At the PET-OMAD-S (machine-learned potential) level, monoclinic Al₃As₆Bi₂Ga₄In in Cm shows a unit cell volume (32 atoms) of 817.0 Å³. At the r2SCAN+rVV10 level, hexagonal B₂₄KSc₁₅ in P6̄2m shows a unit cell volume of 546.4 Å³ and a number of formula units Z of 1. At the SevenNet-l3i5 (machine-learned potential) level, ScBiO4 in C2/c shows a unit cell volume (Z = 4) of 299.3 Å³ and a volume per atom of 12.47 Å³. According to DFT-r2SCAN, tetragonal GePt₄Sr₂Zn₃ in P4̄m2 has a unit cell volume of 195.1 Å³ and a number of atoms in the cell of 10.